First-principles data

Ge$_3$N$_2$ (R$\bar{3}$m) by r²SCAN → unit-cell volume (hexagonal axes) 196.5 Å³, number of formula units Z 3
ordered Mg$_{0.5}$Zn$_{0.25}$Cd$_{0.25}$Se (Cm) by DFT-LDA → unit-cell volume (16 atoms) 394.9 Å³, volume per atom 24.68 Å³
Ge$_2$VSbS$_5$ (P3m1) by rVV10 → unit-cell volume (9 atoms) 191.2 Å³
Ba$_6$Sr$_6$Pb$_4$SO$_3$ (Fmm2) by SevenNet-0 (machine-learned potential) → unit-cell volume (Z = 4) 2648 Å³
YCuTe$_2$ (P$\bar{3}$m1) by GGA-PBEsol → unit-cell volume (Z = 1) 98.47 Å³
Ca$_3$Ga$_4$Si$_2$ (C2/m) by PET-MAD-S 1.6 (machine-learned potential) → unit-cell volume (Z = 2) 392.7 Å³
K$_2$MgCl$_2$I$_2$ (I4/mmm) by MACE-MPA-0 (machine-learned potential) → unit-cell volume 466.1 Å³, number of atoms in the cell 14, volume per atom 33.29 Å³
LaYAl$_2$In$_2$ (P$\bar{3}$m1) by GGA-PBEsol → unit-cell volume 142.6 Å³, number of formula units Z 1